formula; space group; theory; result
Nb6ZrV2Cr3; Cmmm; MACE-MPA-0 (machine-learned potential); "unit cell volume 386.7 Å³; number of atoms in the cell 24"
N₅NaOSr₂Ti₃; P4/nmm, no. 129; r²SCAN; conventional cell volume (Z = 2) 338.2 Å³